DFT results

r²SCAN with HSE06 band edges gives a missing Mg atom (v_Mg) in chalcopyrite MgSiAs2 (growth conditions most conducive to defect formation) a ΔH_f (E_F = E_VBM + E_g/2) of 1.68 eV.
r2SCAN gives a neutral Zn antisite on the Au site (Zn_Au) (4-fold site) in tetragonal La2RhAu3Zn4 (P-4m2, #115) (calculated in a cell of 30 atoms) a D(E) averaged from about 0.4 eV below to about 0.4 eV above E_F of 0.575 states/eV per atom.
r²SCAN + spin-orbit coupling gives n-type carriers in rhombohedral KErS2 (R-3m, #166) a peak thermoelectric power factor per relaxation time at 300 K of 13 ×10¹⁰ W/(m K² s), a peak thermoelectric power factor per relaxation time at 600 K of 35 ×10¹⁰ W/(m K² s) and a peak thermoelectric power factor per relaxation time at 900 K of 63 ×10¹⁰ W/(m K² s).
r2SCAN gives orthorhombic ordered ScHf0.25Zr0.75 (Pmn21, #31) a Hf–Zr nearest-neighbor distance of 3.14 Å, a Zr–Zr nearest-neighbor distance of 3.14 Å, a Sc–Hf nearest-neighbor distance of 3.17 Å and a Sc–Zr nearest-neighbor distance of 3.18 Å.
r2SCAN predicts that monoclinic Ba2Sn2Ge (C2/m, #12) has a modulus of elasticity in shear of 11.3 GPa, an E of 30.2 GPa, a Poisson's ratio (μ) of 0.33, a volumetric mass density of 5.66 g/cm³ and a bulk modulus −V(∂P/∂V) of 29.3 GPa.
r2SCAN predicts that rhombohedral Hf2PS (R3m, #160) has a density of states at the Fermi level of 0.57 per eV per atom.
r2SCAN gives βII-Li2ZnSiO4 an elastic modulus c11 of 230 GPa, an elastic modulus c12 of 73.6 GPa, an elastic modulus c13 of 62.6 GPa, an elastic modulus c22 of 155 GPa, an elastic modulus c23 of 51.0 GPa and an elastic modulus c33 of 183 GPa.
r2SCAN gives rhombohedral Sc4IrAu2Zn (R-3m, #166) a width of the hyperbolic region of 0.00 eV and a mean imaginary part of the interband dielectric function from 800 to 2500 nm of 28.
PBEsol gives triclinic BaB2ZrS3O3 (P1, #1) (remark: doubtful) a direction-averaged hole mass m_h (harmonic mean) of 1.132 mₑ.
r²SCAN and r²SCAN+rVV10 predicts that cubic SiAs4Se8 (F-43m, #216) has a low-frequency dielectric constant of 27.
r2SCAN predicts that monoclinic BaSr5O6 (C2/m, #12) (T = 300 K) has a lattice thermal conductivity κ_L in the a direction of 4.9 W/m-K, a lattice thermal conductivity κ_l in the b direction of 4.7 W/m-K and a κ_ph ∥ c of 4.9 W/m-K.
r²SCAN+rVV10 gives Cs(NH3)2NH2 (C2221) an energy above the ground-state hull of 16 meV per atom, a cohesive energy of the solid of 3.21 eV atom⁻¹ and a volumetric mass density of 2.33 g/cm³.
r2SCAN predicts that hexagonal NbAs (P-6m2, #187) has a mean imaginary part of the interband dielectric function from 800 to 2500 nm of 22.
r2SCAN gives tetragonal Hf4FeZn (P4/mcc, #124) an average volume per atom of 19 A^3/atom.
r²SCAN+rVV10 gives cubic GeF4 (I-43m, #217) a 4s orbital population per Ge atom (occupied states) of 0.5, a centre of gravity of the occupied Ge 4s states with respect to the top of the valence band of -5.74 eV, a 4p orbital population per Ge atom (occupied states) of 0.7, a centre of gravity of the occupied Ge 4p states with respect to the top of the valence band of -2.89 eV, a 2p orbital population per F atom (occupied states) of 5.5 and a centre of gravity of the occupied F 2p states with respect to the top of the valence band of -1.32 eV.
HSE06 predicts that In replacing Sn (In_Sn) in tetragonal La6SnBi (P4/mmm, #123) (substituted fraction x = 1/4) has a D(E) averaged from about 0.4 eV below to about 0.4 eV above E_F of 1.040 states/eV per atom.
PET-OMAD-S (machine-learned potential) gives CsScSe2 (P-3m1) an average volume per atom of 28 A^3/atom.
r²SCAN with HSE06 band edges gives a film of LaIr2 on ZnO(000-1) (remark: this method failed its lab check) an n-type barrier height of -0.44 eV and a p-type barrier height of 2.94 eV.
r²SCAN+rVV10 gives monoclinic K5Pb2S5 (C2/m, #12) a 3p orbital population per K atom (occupied states) of 6.0, a mean energy of the filled potassium 3p states measured from the Fermi level of -14.34 eV, a 6s orbital population per Pb atom (occupied states) of 1.8, a mean energy of the filled lead 6s states measured from the Fermi level of -7.97 eV, a 6p orbital population per Pb atom (occupied states) of 1.8 and a 3p orbital population per S atom (occupied states) of 5.0.
r2SCAN predicts that tetragonal Zr5PdZn4 (P4/mmm, #123) has a mean imaginary part of the interband dielectric function from 800 to 2500 nm of 39.
r²SCAN with HSE06 band edges predicts that O vacancy in LiTaO3 (Pnma) (site 4c at 0.39 0.25 0.69) (remark: further charges may be stable) has a zero-phonon transition energy for hole capture by the q = +1 defect of 3.77 eV, a reorganization energy for hole capture by the q = +1 defect of 0.88 eV, a mean phonon energy ħω for hole capture at q = +1 of 72 meV, a lower bound on the electron–phonon coupling strength (Huang–Rhys S) for hole capture at defect charge +1 of 12.1, a classical NMP hole-capture barrier (initial charge state +1) of 2.37 eV and a free-to-bound emission peak (radiative hole capture, initial q = +1) of 2.89 eV.
r²SCAN+rVV10 gives orthorhombic La5AuSe4 (Immm, #71) an average volume per atom of 29 A^3/atom.
MS1 gives tetragonal ordered Ti0.5Hf0.5Ir (P4/mmm, #123) a D(E) averaged from about 0.2 eV below to about 0.2 eV above E_F of 0.585 states/eV per atom and a ⟨v_F⟩ of 3.958 10⁵ m/s.
HSE06 gives rhombohedral Ba2SrIn4O9 (R32, #155) (remark: doubtful: it includes the strain energy of another functional's geometry) a mixing energy relative to Ba3In4O9 and Sr3In4O9 in the R32 structure of 14.02 meV per atom.
r2SCAN gives monoclinic AgAu2F8 (P21/c, #14) a magnitude of m_s(Ag) with SOC of 0.52 μB and a total spin magnetization with SOC of 0.98 μB per formula unit.
PBEsol predicts that hexagonal Sc5Ge3 (P63/mcm, #193) (+3% (0001) biaxial strain) has an E_strained − E_unstrained of 25.07 meV per atom and an average of the two in-plane principal stresses (tension taken as positive) of 6.452 GPa.
HSE06 gives rhombohedral RbPrSe2 (R-3m, #166) (remark: 4f levels left out) a theoretical minimum direct band gap of 3.22 eV.
r²SCAN+rVV10 predicts that orthorhombic LaScO3(100) with a cubic GaP(100) overlayer has a work of separation W_sep of 1.01 J m-2, a minimum distance across the interface d_min of 1.89 Å and an interface dipole barrier of 1.46 eV.
r2SCAN predicts that MgNbRuIr (F-43m) has a formation energy of -0.5 eV atom⁻¹.
r2SCAN predicts that Sr2PtPd3Ga4 (P-4m2) has a D(E) averaged from about 0.2 eV below to about 0.2 eV above E_F of 0.553 states/eV per atom.
PBE0-1/3 predicts that tetragonal SSe2 (P41212, #92) has a theoretical energy gap of 2.3 eV.
r²SCAN+U predicts that LiMn(HPO4)2 (P21212) has a V_zz at the Li nucleus of 0.143 ×10²¹ V/m², an asymmetry parameter of the electric field gradient at Li of 0.51, a magnitude of the Li quadrupole coupling constant of 0.139 MHz, a frequency of the uppermost Li NQR line of 0.072 MHz, a V_zz at the Mn nucleus of -3.03 ×10²¹ V/m² and an asymmetry parameter of the electric field gradient at Mn of 0.43.